| Crystal | Space group | Theory | Remark | Result |
|---|---|---|---|---|
| BaCa$_{2}$RhO$_{5}$ | Immm, orthorhombic | r2SCAN | - | elastic constant (C44) 71.3 GPa; elastic constant (C55) 76.2 GPa; elastic constant (C66) 43.1 GPa |
| K$_{4}$Ti$_{4}$OI$_{12}$ | Cm, monoclinic | r²SCAN+U+rVV10 | - | elastic constant (C11) 31.4 GPa; elastic constant (C12) 9.5 GPa; elastic constant (C13) 12.5 GPa; elastic constant (C22) 27.4 GPa; elastic constant (C23) 9.2 GPa; elastic constant (C33) 30.7 GPa |
| Sc2FeZn6 | C2/m | r2SCAN | - | elastic constant (C11) 151 GPa; elastic constant (C12) 58.2 GPa; elastic constant (C13) 70.0 GPa; elastic constant (C22) 134 GPa; elastic constant (C23) 93.8 GPa; elastic constant (C33) 112 GPa |
| AgAu$_{4}$Zn | C2/m, monoclinic | r2SCAN | - | elastic constant (C44) 14.9 GPa; elastic constant (C55) 16.0 GPa; elastic constant (C66) 26.7 GPa; elastic constant (C15) 8.9 GPa; elastic constant (C25) -7.6 GPa; elastic constant (C35) -3.2 GPa |
| ordered Na$_{1.5}$Li$_{0.5}$MnO$_{3}$ | C2/m, monoclinic | r²SCAN+U | - | elastic constant (C46) 13.8 GPa |
| BiSc$_{6}$Te$_{5}$ | C2/m, monoclinic | r²SCAN+rVV10 | - | elastic constant (C44) 56.2 GPa; elastic constant (C55) 55.7 GPa; elastic constant (C66) 37.3 GPa; elastic constant (C15) -25.8 GPa; elastic constant (C25) 25.5 GPa; elastic constant (C35) 0.1 GPa |
| Bi$_{4}$MnTe$_{7}$ | C2/m, monoclinic | r²SCAN+rVV10 | - | elastic constant (C46) 0.9 GPa |
| CuInTe$_{2}$ | I$\bar{4}$2d, tetragonal | r²SCAN+rVV10 | - | elastic constant (C11) 70.1 GPa; elastic constant (C12) 43.7 GPa; elastic constant (C13) 42.9 GPa; elastic constant (C33) 69.4 GPa; elastic constant (C44) 29.9 GPa; elastic constant (C66) 30.3 GPa |
| ZrTi$_{4}$Ir | C2/m, monoclinic | r2SCAN | - | elastic constant (C44) 65.9 GPa; elastic constant (C55) 68.6 GPa; elastic constant (C66) 70.9 GPa; elastic constant (C15) 8.5 GPa; elastic constant (C25) -9.2 GPa; elastic constant (C35) -18.2 GPa |
| SrRhSn | C2/m, monoclinic | r2SCAN | - | elastic constant (C11) 69.0 GPa; elastic constant (C12) 41.6 GPa; elastic constant (C13) 24.8 GPa; elastic constant (C22) 100 GPa; elastic constant (C23) 23.1 GPa; elastic constant (C33) 75.7 GPa |
| tetragonal CsN$_{3}$ | - | r2SCAN | - | elastic constant (C11) 27.0 GPa; elastic constant (C12) 14.4 GPa; elastic constant (C13) 12.5 GPa; elastic constant (C33) 27.7 GPa; elastic constant (C44) 4.9 GPa; elastic constant (C66) 8.5 GPa |
| MnTi$_{2}$GeO$_{6}$ | R3, rhombohedral | r²SCAN+U | - | elastic constant (C11) 243 GPa; elastic constant (C12) 121 GPa; elastic constant (C13) 79.4 GPa; elastic constant (C33) 96.9 GPa; elastic constant (C44) 24.6 GPa; elastic constant (C14) 9.5 GPa |
| NiMnO(BO$_{3}$) | Pc, monoclinic | r²SCAN+U | - | elastic constant (C46) 8.1 GPa |
| SrMoAsO$_{6}$ | P312, trigonal | r²SCAN+U | - | elastic constant (C11) 255 GPa; elastic constant (C12) 138 GPa; elastic constant (C13) 51.6 GPa; elastic constant (C33) 113 GPa; elastic constant (C44) 37.2 GPa; elastic constant (C15) 19.6 GPa |
| Y2CuGa5 | I4mm | r2SCAN | - | elastic constant (C11) 132 GPa; elastic constant (C12) 17.6 GPa; elastic constant (C13) 48.8 GPa; elastic constant (C33) 112 GPa; elastic constant (C44) 47.7 GPa; elastic constant (C66) 57.8 GPa |
| NbCr$_{2}$B$_{2}$ | I4/mmm, tetragonal | r2SCAN | elastically unstable | elastic constant (C11) 339 GPa; elastic constant (C12) 359 GPa; elastic constant (C13) 146 GPa; elastic constant (C33) 582 GPa; elastic constant (C44) 203 GPa; elastic constant (C66) 225 GPa |
| YCuC | C2/m, monoclinic | r2SCAN | - | elastic constant (C11) 187 GPa; elastic constant (C12) 90.3 GPa; elastic constant (C13) 109 GPa; elastic constant (C22) 143 GPa; elastic constant (C23) 67.4 GPa; elastic constant (C33) 119 GPa |
| NiCu$_{4}$Au$_{3}$ | I4/mmm, tetragonal | r2SCAN | - | elastic constant (C11) 218 GPa; elastic constant (C12) 144 GPa; elastic constant (C13) 147 GPa; elastic constant (C33) 189 GPa; elastic constant (C44) 68.1 GPa; elastic constant (C66) 71.4 GPa |
| PtCuAl | C2/m, monoclinic | r2SCAN | - | elastic constant (C44) 69.3 GPa; elastic constant (C55) 44.2 GPa; elastic constant (C66) 86.6 GPa; elastic constant (C15) 38.7 GPa; elastic constant (C25) -14.1 GPa; elastic constant (C35) -28.7 GPa |
| Mn$_{2}$TeS$_{6}$ | C2/m, monoclinic | r²SCAN+rVV10 | - | elastic constant (C46) 18.6 GPa |
| C$_{6}$H$_{9}$F$_{6}$NdO$_{9}$ | P$\bar{1}$, triclinic | r²SCAN+rVV10 | - | elastic constant (C11) 38.4 GPa; elastic constant (C12) 11.5 GPa; elastic constant (C13) 19.4 GPa; elastic constant (C22) 38.3 GPa; elastic constant (C23) 15.6 GPa; elastic constant (C33) 33.1 GPa |
| Ag$_{2}$SnAsTe$_{4}$ | P2/m, monoclinic | r²SCAN+rVV10 | - | elastic constant (C46) 12.3 GPa |
| WCrMn | Imma | r2SCAN | - | elastic constant (C44) 76.4 GPa; elastic constant (C55) 120 GPa; elastic constant (C66) 90.0 GPa |
| La$_{2}$Zn$_{3}$Al$_{5}$ | P$\bar{4}$m2, tetragonal | r2SCAN | - | elastic constant (C11) 137 GPa; elastic constant (C12) 32.6 GPa; elastic constant (C13) 57.7 GPa; elastic constant (C33) 121 GPa; elastic constant (C44) 61.5 GPa; elastic constant (C66) 52.0 GPa |
| YFeSbO$_{6}$ | P312, trigonal | r²SCAN+U | - | elastic constant (C11) 273 GPa; elastic constant (C12) 132 GPa; elastic constant (C13) 100 GPa; elastic constant (C33) 188 GPa; elastic constant (C44) 79.2 GPa; elastic constant (C15) 24.2 GPa |
| C$_{10}$H$_{14}$MgN$_{4}$O$_{8}$ | P$\bar{1}$, triclinic | r²SCAN+rVV10 | - | elastic constant (C45) 2.6 GPa; elastic constant (C46) -4.1 GPa; elastic constant (C56) 1.2 GPa |
| CaMg$_{3}$Au | P2$_{1}$/m, monoclinic | r2SCAN | elastically unstable | elastic constant (C44) 1.3 GPa; elastic constant (C55) 18.4 GPa; elastic constant (C66) 14.4 GPa; elastic constant (C15) 1.1 GPa; elastic constant (C25) 1.3 GPa; elastic constant (C35) -4.6 GPa |
| Tl$_{9}$SmTe$_{6}$ | I4/m, tetragonal | r²SCAN+rVV10 | - | elastic constant (C16) 1.2 GPa |
| α-UO$_{2}$(OH)$_{2}$ | - | r²SCAN+rVV10 | - | elastic constant (C11) 162 GPa; elastic constant (C12) 7.9 GPa; elastic constant (C13) 67.3 GPa; elastic constant (C22) 139 GPa; elastic constant (C23) 22.8 GPa; elastic constant (C33) 105 GPa |
| DyZn$_{12}$ | I4/mmm, tetragonal | r2SCAN | - | elastic constant (C11) 201 GPa; elastic constant (C12) 36.1 GPa; elastic constant (C13) 59.5 GPa; elastic constant (C33) 151 GPa; elastic constant (C44) 63.8 GPa; elastic constant (C66) 51.2 GPa |
| BaV$_{2}$SbO$_{8}$ | P$\bar{3}$, trigonal | r²SCAN+U | - | elastic constant (C11) 49.9 GPa; elastic constant (C12) 5.7 GPa; elastic constant (C13) 24.5 GPa; elastic constant (C33) 81.4 GPa; elastic constant (C44) 30.7 GPa; elastic constant (C14) 1.5 GPa |
| BaY$_{2}$F$_{8}$ | C2/m, monoclinic | r2SCAN | - | elastic constant (C46) -6.2 GPa |